[DFT (r2SCAN)] Ba8Ge2Si (C2/m): Pugh's ratio B/G = 1.74, longitudinal speed of sound = 2.57 km s⁻¹, v_t = 1.47 km s⁻¹, mean sound speed = 1.63 km s⁻¹, Debye temperature = 139 K, κ_ph,min = 0.25 W/m·K
[DFT (r2SCAN)] HoNiGa (Pnma) (remark: metallic, and in good metals electrons carry most of the heat): Pugh's ratio B/G = 3.50, longitudinal speed of sound = 3.89 km s⁻¹, v_t = 1.77 km s⁻¹, mean sound speed = 2.00 km s⁻¹, Debye temperature = 229 K, κ_ph,min = 0.62 W/m·K
[r2SCAN+U] Sr4Cr3O10 (I4/mmm): Pugh's ratio B/G = 2.21, longitudinal speed of sound = 6.82 km s⁻¹, v_t = 3.63 km s⁻¹, mean sound speed = 4.05 km s⁻¹, Debye temperature = 528 K, κ_ph,min = 1.5 W/m·K
[r2SCAN+U] ZnTiW(PO4)3 (R3c): Pugh's ratio B/G = 3.65, longitudinal speed of sound = 6.60 km s⁻¹, v_t = 2.96 km s⁻¹, mean sound speed = 3.34 km s⁻¹, Debye temperature = 427 K, κ_ph,min = 1.3 W/m·K
[DFT (r2SCAN)] La4Zn3O9 (Pnma): Pugh's ratio B/G = 2.14, longitudinal speed of sound = 5.11 km s⁻¹, v_t = 2.74 km s⁻¹, mean sound speed = 3.06 km s⁻¹, Debye temperature = 379 K, κ_ph,min = 1.0 W/m·K
[r2SCAN+rVV10] BiSb7Te12 (C2/m): Pugh's ratio B/G = 1.55, longitudinal speed of sound = 2.97 km s⁻¹, v_t = 1.75 km s⁻¹, mean sound speed = 1.94 km s⁻¹, Debye temperature = 180 K, κ_ph,min = 0.35 W/m·K
[DFT (r2SCAN)] Fe12As5 (R32) (remark: metallic, and in good metals electrons carry most of the heat): Pugh's ratio B/G = 2.72, longitudinal speed of sound = 4.83 km s⁻¹, v_t = 2.40 km s⁻¹, mean sound speed = 2.69 km s⁻¹, Debye temperature = 341 K, κ_ph,min = 0.97 W/m·K
[DFT (r2SCAN)] CoNi3Cu2 (P-3m1) (remark: metallic, and in good metals electrons carry most of the heat): Pugh's ratio B/G = 2.39, longitudinal speed of sound = 5.75 km s⁻¹, v_t = 2.98 km s⁻¹, mean sound speed = 3.34 km s⁻¹, Debye temperature = 448 K, κ_ph,min = 1.3 W/m·K
[DFT (r2SCAN)] Ti2NiIrCu2Ga2 (P-4m2) (remark: metallic, and in good metals electrons carry most of the heat): Pugh's ratio B/G = 3.94, longitudinal speed of sound = 5.04 km s⁻¹, v_t = 2.19 km s⁻¹, mean sound speed = 2.48 km s⁻¹, Debye temperature = 311 K, κ_ph,min = 0.93 W/m·K
[DFT (r2SCAN)] NdPd2As2 (I4/mmm) (remark: metallic, and in good metals electrons carry most of the heat): Pugh's ratio B/G = 2.99, longitudinal speed of sound = 4.35 km s⁻¹, v_t = 2.09 km s⁻¹, mean sound speed = 2.35 km s⁻¹, Debye temperature = 262 K, κ_ph,min = 0.67 W/m·K
[DFT (r2SCAN)] CeHf3O8 (P1): Pugh's ratio B/G = 2.18, longitudinal speed of sound = 6.00 km s⁻¹, v_t = 3.20 km s⁻¹, mean sound speed = 3.58 km s⁻¹, Debye temperature = 468 K, κ_ph,min = 1.3 W/m·K
[DFT (r2SCAN)] Na2Li5Sn4 (R-3m) (remark: metallic, and in good metals electrons carry most of the heat): Pugh's ratio B/G = 2.16, longitudinal speed of sound = 3.34 km s⁻¹, v_t = 1.79 km s⁻¹, mean sound speed = 2.00 km s⁻¹, Debye temperature = 208 K, κ_ph,min = 0.47 W/m·K